First-principles data

formula & space group & system & functional & remark & result \\
\hline
AgBC$_4$N$_4$ & #215 & $\mathrm{Al_{C}}$ defect, 1/16 substitution & HSE06 hybrid DFT & doubtful: it includes the strain energy of another functional's geometry & substitution energy 3.5 eV \\
CeNI & P4/nmm & - & r²SCAN+rVV10 & - & elastic constant (C11) 138 GPa; elastic constant (C12) 33.4 GPa; elastic constant (C13) 16.0 GPa; elastic constant (C33) 30.3 GPa; elastic constant (C44) 14.1 GPa; elastic constant (C66) 58.8 GPa \\
rhombohedral CaPtF$_6$ (10$\bar{1}$1)/tetragonal ZnP$_2$ (001) interface & - & - & r²SCAN+rVV10 with HSE06 band edges & - & valence offset (film less substrate) -2.46 eV; conduction offset (film less substrate) 0.0658 eV \\
In4PbBi3 & I4/mcm & (114) surface & r²SCAN+rVV10 & - & surface energy 0.5 J/m² \\
B$_2$LaRh$_3$ & #191 & - & r2SCAN meta-GGA & - & thermal pressure at 300 K (a) 5.8 MPa/K; thermal pressure at 300 K (b) 5.8 MPa/K; thermal pressure at 300 K (c) 7.4 MPa/K \\
C$_5$HfTaTi$_2$V & #8 & - & r2SCAN meta-GGA & the magnetic order is undecided & largest atomic moment 0.30 μB; magnetisation 0.00 T; size of the spin polarisation at Fermi level 0.00 %; lead of parallel spins over the best other order -1 meV per magnetic atom \\
Rh2GeSb & P21/m & - & r2SCAN meta-GGA & - & reflectance (450 nm) 49 %; reflectance (550 nm) 53 %; reflectance (633 nm) 53 %; reflectance (650 nm) 52 % \\
In (101) on LiYF$_4$ (112) & - & - & r²SCAN+rVV10 & - & spacing 2.60 Å \\
AgAsS$_4$Sr & #82 & lattice parameters set to BaAgAsS$_4$ values & r²SCANh & - & calculated band gap 2.9 eV \\
Nb2O5 & P1 & Mo on Nb's site, site 1a at 0.71 0.47 0.0 & r²SCAN with HSE06 band edges & further charges may be stable & transition level above valence band (+1/0) 2.74 eV \\
CdZnS2 & Pna21 & interstitial Cd, in the growth that favours it most & r²SCAN with HSE06 band edges & - & formation energy with Fermi level at valence band top (charge +2) -1.11 eV; formation energy with Fermi level at valence band top (charge 0) 3.25 eV \\
Co$_2$La$_2$Mg$_3$ & #12 & - & r2SCAN meta-GGA & - & formation energy 0.0 eV per atom \\
barite-type O$_4$SSr & - & negative charge carriers (e⁻) & r²SCAN + SOC & - & Seebeck coefficient at 900 K (doping 1e+18 per cm³) -544 μV/K; Seebeck coefficient at 900 K (doping 1e+19 per cm³) -348 μV/K; Seebeck coefficient at 900 K (doping 1e+20 per cm³) -164 μV/K \\
TaNb2B4 & Immm & - & RPBE & −0.47 eV on another face & adsorption energy of H by RPBE -0.76 eV \\
Bi4SnTe7 & P-3m1 & - & r²SCAN+rVV10 & - & distance to the next valence band 0.05 eV \\
Sn$_2$V & #181 & lattice parameters set to NbSn$_2$ values & PBEsol+DMFT & - & largest lasting moment of a d shell in the paramagnet 1.041 μB; largest instantaneous moment of a d shell 2.305 μB; mass enhancement of the quasiparticles 1.992 \\
BLa$_2$Pd$_6$ & #166 & - & r2SCAN meta-GGA & - & resistivity times mean free path along worst axis 40.5 ×10⁻¹⁶ Ω m² \\
CsI$_6$MnSr & #1 & - & r²SCAN+U+rVV10 & - & formation energy -1.3 eV per atom \\
alpha-Sn2P2O7 & P21/c & - & r2SCAN meta-GGA & - & mean Bader charge (Sn) 1.54 e; mean Bader charge (P) 3.90 e; mean Bader charge (O) -1.55 e \\
Ni$_2$PdTi$_2$ & #127 & - & r2SCAN meta-GGA & metallic, and in good metals electrons carry most of the heat & bulk over shear modulus 2.42; longitudinal sound speed 5.98 km/s; transverse sound speed 3.09 km/s; mean sound speed 3.46 km/s; Debye temperature 432 K; minimum lattice thermal conductivity 1.2 W/(m K) \\
Ag$_3$Pd & #194 & $\mathrm{Zn_{Ag}}$ defect, 1/18 substitution & HSE06 hybrid DFT & - & density of states within about 0.4 eV of the Fermi level 0.204 states/eV per atom \\
Zr3PbO & Cmcm & - & r2SCAN meta-GGA & - & plasma frequency 3.00 eV; rms Fermi velocity 2.99 ×10⁵ m/s; resistivity times mean free path 17.8 ×10⁻¹⁶ Ω m²; lowest plasma frequency 2.25 eV; highest plasma frequency 3.46 eV; resistivity times mean free path along best axis 14.3 ×10⁻¹⁶ Ω m² \\
(021)-oriented BaFO$_4$Ru surface & #2 & top layer O, then O, O, O and BaRuF, from the bulk band edges & HSE06 hybrid DFT & - & surface ionization energy 7.5 eV \\
VMoPd10 & C2/m & - & PET-OMat-S (machine-learned potential) & - & formation energy -0.2 eV per atom \\
Na3MnCr3Se8 & R-3m & - & r2SCAN meta-GGA & - & formation energy -1.0 eV per atom \\
CaF$_6$Sn & #149 & - & r2SCAN meta-GGA & - & field gradient Vzz (F) 11.6 ×10²¹ V/m²; field gradient's asymmetry (F) 0.09 \\
InGaAl2O6 & R-3 & -1% uniaxial strain along [0001] & HISS & - & calculated smallest direct gap 6.386 eV \\
BaCu$_2$O$_5$Y & #123 & - & r2SCAN meta-GGA & - & electrons per atom (filled shells, Ba 5p) 5.9; band centre from the Fermi level (filled shells, Ba 5p) -11.20 eV; electrons per atom (filled shells, Y 4d) 1.2; band centre from the Fermi level (filled shells, Y 4d) -3.69 eV; electrons per atom (filled shells, Cu 3d) 9.1; band centre from the Fermi level (filled shells, Cu 3d) -3.28 eV \\
Ga$_2$La$_3$Ni$_4$ & #12 & - & r2SCAN meta-GGA & without LO-TO splitting & highest zone-center phonon 252 cm⁻¹ \\
bilayer with Mo$_{0.25}$W$_{0.75}$S$_2$ on top of WSTe & - & - & r²SCAN+rVV10 with HSE06 band edges & - & electron barrier from the lower sheet into the upper -0.896 eV \\
Mo$_2$Se$_4$Te$_4$TiW & #8 & - & r²SCAN+D3(BJ) & - & formation energy -0.5 eV per atom \\
InLaLi$_2$O$_4$ & #121 & - & r2SCAN meta-GGA & - & electrons per atom (filled shells, La 5d) 1.3; band centre from the valence band top (filled shells, La 5d) -1.86 eV; electrons per atom (filled shells, La 4f) 0.2; band centre from the valence band top (filled shells, La 4f) -1.05 eV; electrons per atom (filled shells, In 5s) 0.6; band centre from the valence band top (filled shells, In 5s) -4.05 eV \\